Calculated properties

| Crystal | Symmetry | Case | Theory | Result |
|---|---|---|---|---|
| In₃Pu | Pm3̄m, No. 221 | - | r2SCAN | density of states within about 0.4 eV of the Fermi level 1.615 states/eV per atom; largest spin moment on one atom 5.558 μB |
| Mo₃NbS₆Se₂ | Pm, No. 6 | Sb at the Se position (SbSe) (next to 1 Mo and 2 Nb), 1 in 4 | HSEsol | density of states within about 0.4 eV of the Fermi level 0.155 states/eV per atom |
| Al₂PdSc₄Zn | R3̄m, No. 166 | neutral vacant Zn site (VZn), 32-atom cell | HSE06 | density of states within about 0.4 eV of the Fermi level 0.449 states/eV per atom |
| V3CN2 | Ima2 | on the lattice of Ta3CN2 | LDA | density of states within about 0.4 eV of the Fermi level 0.463 states/eV per atom |
| Ag₂Al₃La₂ | C2/m, No. 12 | Zn at the Al position (ZnAl) (5-fold site), 1 in 12 | HSE06 | density of states within about 0.4 eV of the Fermi level 0.523 states/eV per atom |
| Ge₂La₅Sn | Fmmm, No. 69 | neutral vacant Sn site (VSn), 32-atom cell | HSE06 | density of states within about 0.4 eV of the Fermi level 0.899 states/eV per atom |
| Co₄Nb₈Sb₃Sn | Cm, No. 8 | -3.6% biaxial strain in the (100) plane | r2SCAN+SOC | density of states within about 0.4 eV of the Fermi level 0.816 states/eV per atom |
| δ′-Ti2N | I41/amd | Si substituting for Ti, 2.78% Si | PBEsol | density of states within about 0.4 eV of the Fermi level 0.480 states/eV per atom |
| AgCu₂Ni | P2/m, No. 10 | - | PBEsol | density of states within about 0.4 eV of the Fermi level 0.643 states/eV per atom; spin polarisation near the Fermi level -9.06 %; shear modulus (Hill average) 60.01 GPa; Young's modulus (Hill average) 160.5 GPa; highest zone-centre vibration of the computed cell 273.9 cm⁻¹; largest spin moment on one atom 0.125 μB |
| Al₂Fe₉Ga | P3̄m1, No. 164 | - | r2SCAN | density of states within about 0.4 eV of the Fermi level 0.454 states/eV per atom; spin polarisation near the Fermi level -45.85 %; largest spin moment on one atom 2.579 μB |
| MoS₈VW₂ | Imm2, No. 44 | neutral vacant S site (Va_{S}) (site 4 of 4), 24-atom cell | r2SCAN+D3(BJ) | density of states within about 0.4 eV of the Fermi level 0.220 states/eV per atom; spin polarisation near the Fermi level -9.60 %; net spin moment of the cell 1.306 μB; largest spin moment on one atom 0.773 μB |
| CrV₄W | P4/mmm, No. 123 | - | HSE06 | density of states within about 0.4 eV of the Fermi level 0.957 states/eV per atom |
| VCrRh10 | Imm2 | - | PBEsol | density of states within about 0.4 eV of the Fermi level 1.127 states/eV per atom |
| CaInMg | P4/nmm, No. 129 | Sn at the Mg position (SnMg), 1 in 16 | r2SCAN | density of states within about 0.4 eV of the Fermi level 0.455 states/eV per atom |
| Nb₅Ru | P4/mmm, No. 123 | neutral vacant Nb site (VNb) (site 1 of 3), 24-atom cell | vdW-DF3-opt2 | density of states within about 0.4 eV of the Fermi level 0.864 states/eV per atom |
| Nb₃Ta₈ | C2/m, No. 12 | at 4.5 GPa | WC | density of states within about 0.4 eV of the Fermi level 1.335 states/eV per atom |